At the r²SCAN+rVV10 level, C₂₀H₂₄Cl₂N₈Ru (space group I4) shows a formation enthalpy of -0.1 eV/atom. At the r²SCAN+rVV10 level, the (001) surface of Ba2YbInSe5 (space group Cmc21) (ending in Ba over Se and, on the other side, ending in Se over Ba) shows a mean specific surface energy of 0.72 J/m² and an azimuthally averaged mean surface stress (tensile > 0) of -0.1 N/m. At the DFT-r2SCAN level, Cs2K4Be2O5 (space group C2/m) shows a VB1–VB2 splitting of 0.03 eV. At the r²SCAN+rVV10 level, C₂H₉N₄O₄P (space group Cc) shows an E_hull of 85 meV per atom, a crystal binding energy relative to isolated atoms of 4.33 eV/atom and a density ρ of 1.75 g/cm^3. At the DFT-r2SCAN level, intermetallic WNi₃Pt₄ (space group I4/mmm) shows a plasma frequency of 3.11 eV, an rms band velocity at the Fermi level of 2.28 ×10⁵ m/s, a resistivity–mean free path product (ρλ) of 13.5 ×10⁻¹⁶ Ω m², a lowest free-carrier plasma energy of 2.58 eV, a maximum plasma frequency of 3.34 eV and a ρλ product along the best axis of 11.6 ×10⁻¹⁶ Ω m². According to DFT-HSE06, YRuIr (space group Imma) has a Debye characteristic temperature from elastic data of 244.4 K. According to DFT-r2SCAN, intermetallic Mg₅CuZn₄ (space group P4/mmm) has a density of states at the Fermi energy of 0.31 per eV per atom. According to DFT-r2SCAN, ScGaSi (scandium gallium silicide) (space group Cmcm) has an EFG tensor eigenvalue Vzz for Sc of -0.64 ×10²¹ V/m², an asymmetry parameter of the electric field gradient at Sc of 0.79, a Sc quadrupolar coupling magnitude of 3.41 MHz, a frequency of the uppermost Sc NQR line of 0.682 MHz, an EFG tensor eigenvalue Vzz for Ga of 2.86 ×10²¹ V/m² and an asymmetry parameter of the electric field gradient at Ga of 0.89. At the r²SCAN with HSE06 band edges level, interstitial O in Ca3TeO6 (space group P21/c) (in the growth that favours it most) shows an E_form at the VBM (q = +1) of 1.40 eV, an E_form at the VBM (q = 0) of 2.42 eV and an E_form at the VBM (q = -2) of 9.45 eV. According to DFT-r2SCAN, intermetallic HoCo₃Ga₂ (space group P6/mmm) has a density of states at the Fermi energy of 0.55 per eV per atom. According to DFT-r2SCAN, intermetallic Ta₄Ir₅ (space group I4/mmm) has an average Bader volume per Ta atom of 13.7 Å3 and an average Bader volume per Ir atom of 17.4 Å3. At the AM05+U level, P substituting for S (next to 2 Cu and 1 V) in RbCu2VS4 (space group Ama2) (1 in 16) shows a net μ_spin per cell of 0.995 μB. At the r²SCAN+rVV10 level, MgSb₄Se₇ (space group P3̄m1) shows a net magnetization of 0.0 μB/atom. According to DFT-r2SCAN, Zr2Pt9Bi (space group P4/mmm) has an Im ε_inter at ħω = 3 eV of 29 and an Im ε_inter at ħω = 5 eV of 9.9. At the DFT-HSE06 level, PrPd₃O₄ (praseodymium palladium oxide) (space group Pm3̄n) (remark: 4f levels left out) shows a calculated VBM–CBM gap of 0.0 eV. According to DFT-PBEsol, La2ThAlC (space group P4/mmm) has a formation enthalpy of -0.2 eV/atom.